DFT results

Compound  Symmetry  Case  Functional  Theoretical VBM–CBM gap [eV]
Ni2AgCu5  C2/m  +1% biaxial strain in the (010) plane  DFT-PBEsol  0.0